Computed values

Al2BiAs (I-42d), at 600 K
functional: r²SCAN+rVV10
lattice heat conductivity: 8.2 W/m·K
phonon thermal conductivity of the isotopically pure crystal: 8.2 W/m·K
lattice thermal conductivity including grain-boundary scattering (100 nm grains): 3.6 W/m·K
lattice heat diffusivity: 5.5 mm²/s
CV per unit volume: 1.50 MJ/(m³ K)
heat-capacity-weighted anharmonic linewidth (% of frequency): 0.95

Cs2SrCd2Te4 (C2/m), at 300 K
functional: r²SCAN+rVV10
lattice heat conductivity: 0.85 W/m·K
phonon thermal conductivity of the isotopically pure crystal: 0.85 W/m·K
lattice thermal conductivity including grain-boundary scattering (100 nm grains): 0.67 W/m·K
lattice heat diffusivity: 0.81 mm²/s
CV per unit volume: 1.04 MJ/(m³ K)
heat-capacity-weighted anharmonic linewidth (% of frequency): 2.7

ordered CuIn₀.₅Al₀.₅Se₁.₅S₀.₅ (#1), T/K = 300
functional: r²SCAN
lattice thermal conductivity along the a axis: 4.9 W/m·K
phonon thermal conductivity along b: 4.8 W/m·K
c-axis lattice thermal conductivity: 4.9 W/m·K

NbNiGa (#216), T/K = 300
functional: r²SCAN
lattice heat conductivity: 29 W/m·K
phonon thermal conductivity of the isotopically pure crystal: 31 W/m·K
lattice thermal conductivity including grain-boundary scattering (100 nm grains): 17 W/m·K
lattice heat diffusivity: 12 mm²/s
CV per unit volume: 2.45 MJ/(m³ K)
heat-capacity-weighted anharmonic linewidth (% of frequency): 0.47

Ba₃YRhO₆ (#167), T/K = 300
functional: r²SCAN
lattice thermal conductivity along the a axis: 4.7 W/m·K
phonon thermal conductivity along b: 4.7 W/m·K
c-axis lattice thermal conductivity: 8.6 W/m·K

RbZrS2F (P21/m), at 300 K
functional: r²SCAN+rVV10
lattice heat conductivity: 1.6 W/m·K
phonon thermal conductivity of the isotopically pure crystal: 1.6 W/m·K
lattice thermal conductivity including grain-boundary scattering (100 nm grains): 1.4 W/m·K
lattice heat diffusivity: 1.0 mm²/s
CV per unit volume: 1.55 MJ/(m³ K)
heat-capacity-weighted anharmonic linewidth (% of frequency): 3.7

PrInO3 (Pnma), at 600 K
functional: r²SCAN
lattice heat conductivity: 2.1 W/m·K
phonon thermal conductivity of the isotopically pure crystal: 2.1 W/m·K
lattice thermal conductivity including grain-boundary scattering (100 nm grains): 1.8 W/m·K
lattice heat diffusivity: 0.75 mm²/s
CV per unit volume: 2.83 MJ/(m³ K)
heat-capacity-weighted anharmonic linewidth (% of frequency): 7.9

BiAlSeCl₄ (#82), T/K = 300
functional: r²SCAN+rVV10
lattice heat conductivity: 0.30 W/m·K
phonon thermal conductivity of the isotopically pure crystal: 0.30 W/m·K
lattice thermal conductivity including grain-boundary scattering (100 nm grains): 0.28 W/m·K
lattice heat diffusivity: 0.23 mm²/s
CV per unit volume: 1.34 MJ/(m³ K)
heat-capacity-weighted anharmonic linewidth (% of frequency): 7.2

NaTbSe₂ (#166), T/K = 600
functional: r²SCAN+rVV10
lattice thermal conductivity along the a axis: 2.2 W/m·K
phonon thermal conductivity along b: 2.2 W/m·K
c-axis lattice thermal conductivity: 0.83 W/m·K

rhombohedral LaOF (R-3m), at 600 K
functional: r²SCAN
lattice heat conductivity: 3.5 W/m·K
phonon thermal conductivity of the isotopically pure crystal: 3.5 W/m·K
lattice thermal conductivity including grain-boundary scattering (100 nm grains): 2.8 W/m·K
lattice heat diffusivity: 1.4 mm²/s
CV per unit volume: 2.50 MJ/(m³ K)
heat-capacity-weighted anharmonic linewidth (% of frequency): 5.1

suolunite (Ca₂Si₂O₅(OH)₂·H₂O), T/K = 300
functional: r²SCAN
lattice heat conductivity: 1.6 W/m·K
phonon thermal conductivity of the isotopically pure crystal: 1.6 W/m·K
lattice thermal conductivity including grain-boundary scattering (100 nm grains): 1.5 W/m·K
lattice heat diffusivity: 0.70 mm²/s
CV per unit volume: 2.31 MJ/(m³ K)

ZnIn₂Te₂S₂ (#1), T/K = 600
functional: r²SCAN+rVV10
lattice thermal conductivity along the a axis: 2.0 W/m·K
phonon thermal conductivity along b: 2.5 W/m·K
c-axis lattice thermal conductivity: 2.9 W/m·K